DFT results

formula  symmetry  system  theory  remark  result
FeHf4Ru3  Pmmm, no. 47  -  r2SCAN  -  11 component of the elastic stiffness tensor in Voigt notation 379 GPa; 12 component of the elastic stiffness tensor in Voigt notation 105 GPa; 13 component of the elastic stiffness tensor in Voigt notation 103 GPa; 22 component of the elastic stiffness tensor in Voigt notation 324 GPa; 23 component of the elastic stiffness tensor in Voigt notation 157 GPa; 33 component of the elastic stiffness tensor in Voigt notation 319 GPa
Th2Re2Si2C  C2/m  -  r2SCAN  -  absorption cross section per unit volume of a small sphere in water from 400 to 700 nm 9.9 μm²/μm³; absorption cross section per unit volume of a small sphere in water from 700 to 1350 nm 3.7 μm²/μm³
InNi3Pt4  Pmma, no. 51  -  r2SCAN  -  principal EFG component Vzz at the In site -4.31 ×10²¹ V/m²; EFG asymmetry parameter η at the In site 0.29; In quadrupolar coupling constant CQ (absolute value) 80.5 MHz; highest pure quadrupole resonance frequency of indium 13.3 MHz
Ca2Ir2GaSn3  Cm  -  r2SCAN  -  11 component of the elastic stiffness tensor in Voigt notation 109 GPa; 12 component of the elastic stiffness tensor in Voigt notation 50.6 GPa; 13 component of the elastic stiffness tensor in Voigt notation 45.9 GPa; 22 component of the elastic stiffness tensor in Voigt notation 159 GPa; 23 component of the elastic stiffness tensor in Voigt notation 88.6 GPa; 33 component of the elastic stiffness tensor in Voigt notation 119 GPa
magnesium tantalate  Pbcn, no. 60  Ce_{Mg}, Δμ at the growth limit of lowest defect ΔHf  r²SCAN with HSE06 band edges  -  E_f(q = +2, EF = E_VBM) -6.39 eV; E_f(q = +1, EF = E_VBM) -3.01 eV; E_f(q = 0, EF = E_VBM) 2.65 eV; E_f(q = -3, EF = E_VBM) 18.43 eV
CuIr2Ti  P4/mmm, no. 123  -  HSE06  -  density of states within about 0.2 eV of the Fermi energy 0.645 states/eV per atom; mean magnitude of the group velocity on the Fermi surface 3.708 10⁵ m/s
HgO2Zn  I-42d, no. 122  -  r2SCAN  -  electronic density of states N(EF) with SO coupling 0.017 per eV per atom
Ag2Cl6IrK  R-3, no. 148  -  r²SCAN+rVV10  -  root-mean-square displacement of K along one axis at 298 K 0.187 Å; root-mean-square displacement of Ag along one axis at 298 K 0.206 Å; root-mean-square displacement of Ir along one axis at 298 K 0.133 Å; root-mean-square displacement of Cl along one axis at 298 K 0.176 Å
Mo2O8SmTl  P4/nnc, no. 126  -  r2SCAN  without LO-TO splitting  highest optical phonon frequency at Γ 942 cm⁻¹
CuPd (110) on AlF3 (10−10)  -  -  r²SCAN+rVV10 with HSE06 band edges  -  Schottky barrier Φn 2.72 eV
Mg2Te3Zn  P63/mcm, no. 193  -  r2SCAN  -  D_calc 4.959 g/cm3; average nearest-neighbor distance 2.699 Å; length of lattice vector a 7.319 Å; lattice constant c 7.173 Å; average distance from the Te site to the atoms in its nearest-neighbour shell 2.558 Å
yttrium oxyfluoride  P21/c, no. 14  S_{F}  HSE06  further charges may be stable  (3+/+) thermodynamic transition level above the valence band edge 1.67 eV; (3+/+) thermodynamic transition level below the conduction band edge 4.98 eV; (+/−) thermodynamic transition level above the valence band edge 1.92 eV; (+/−) thermodynamic transition level below the conduction band edge 4.74 eV
chalcopyrite copper gallium diselenide  -  -  r²SCAN + SOC  The undoped crystal's own electrons and holes change the coefficient by 10 μV/K or more up to 10¹⁸ per cm³ at 600 K and up to 10¹⁹ at 900 K, and the second set's often at heavier doping and lower temperature too. Those values, of which some even have their sign reversed, hang on the gap, and on giving electrons and holes the same relaxation time. r2SCAN usually makes a gap too narrow. HSE06 gives these bands a gap of 1.30 eV  electrical conductivity per relaxation time σ/τ of the undoped material at 300 K 3e-05 ×10¹⁸ per Ω m s; electrical conductivity per relaxation time σ/τ of the undoped material at 600 K 0.019 ×10¹⁸ per Ω m s; electrical conductivity per relaxation time σ/τ of the undoped material at 900 K 0.21 ×10¹⁸ per Ω m s
O3PtSe  C2/m, no. 12  -  r²SCAN + SOC  -  magnitude of the valence-band spin splitting 0.00 meV; spin-splitting coefficient αVB 0.00 eV Å; spin splitting ΔCB 0.00 meV; conduction-band spin-splitting constant α 0.00 eV Å
LiNiGaF6  P42nm  -  r²SCAN+U  -  hull distance 0.0 meV/atom; D_calc 4.35 g/cm3
zinc-blende gallium arsenide  F-43m, no. 216  Si_{Ga}-O_{As} pair  HSE06  O_As–Si_Ga(-2) has rearranged away from the named sites; the host may rearrange around O_As(-1)  Eb (O_{As}[−] + Si_{Ga}[+] + 2 e⁻ -> (O_{As}-Si_{Ga})[2−], isolated defects minus complex) 1.17 eV
C3CrMoY2  Cm, no. 8  -  r2SCAN  -  logarithmic derivative of the magnetic moment with respect to volume 7.54; inverse volume compressibility 151 GPa
Au2BaIn2  I4/mmm, no. 139  -  r2SCAN  -  11 component of the elastic stiffness tensor in Voigt notation 85.4 GPa; 12 component of the elastic stiffness tensor in Voigt notation 40.3 GPa; 13 component of the elastic stiffness tensor in Voigt notation 53.7 GPa; 33 component of the elastic stiffness tensor in Voigt notation 82.5 GPa; 44 component of the elastic stiffness tensor in Voigt notation 28.5 GPa; 66 component of the elastic stiffness tensor in Voigt notation 15.2 GPa
defect chalcopyrite cadmium indium telluride  -  -  r²SCAN+rVV10  -  compression modulus 29 GPa
Hg3I3P  Pm, no. 6  -  r²SCAN+rVV10  -  mean Bader basin volume V_Bader of Hg 26.4 Å³; mean Bader basin volume V_Bader of P 22.3 Å³; mean Bader basin volume V_Bader of I 45.1 Å³
LaMg3As3  P63/mmc  electrons  HSE06 + SOC  -  Seebeck coefficient S at T = 600 K and doping concentration 1e+18 cm⁻³ -624 uV/K; Seebeck coefficient S at T = 600 K and doping concentration 1e+19 cm⁻³ -426 uV/K; Seebeck coefficient S at T = 600 K and doping concentration 1e+20 cm⁻³ -235 uV/K; Seebeck coefficient S at T = 600 K and doping concentration 1e+21 cm⁻³ -75 uV/K
Ba2MgZn7  P-4m2, no. 115  -  r2SCAN  -  interband imaginary permittivity ε″ at 3 eV 9.6; interband imaginary permittivity ε″ at 5 eV 3.6
Ag2CdGeTe4  Pc  temperature: 300  r2SCAN  -  r2SCAN Boltzmann-transport lattice thermal conductivity κl along the best-conducting direction at 300 K 0.91 W/m-K; average LTC at 300 K excluding isotope scattering, from r2SCAN Boltzmann transport calculations 0.86 W/m-K; Γ_4ph/Γ_total of heat-carrying phonons at 300 K (r2SCAN, BTE) 23.1 %; Λ at κ_cum/κL = 0.5 (r2SCAN phonon BTE, 300 K) 61.9 nm; aa component of the lattice thermal conductivity tensor at 300 K (BTE with r2SCAN force constants) 0.91 W/m-K; κ_lat,b (300 K, BTE, r2SCAN) 0.82 W/m-K
rock-salt rubidium fluoride  Fm-3m, no. 225  n-type carriers  r²SCAN + SOC  -  Seebeck coefficient S at T = 600 K and doping concentration 1e+18 cm⁻³ -489 uV/K; Seebeck coefficient S at T = 600 K and doping concentration 1e+19 cm⁻³ -294 uV/K; Seebeck coefficient S at T = 600 K and doping concentration 1e+20 cm⁻³ -120 uV/K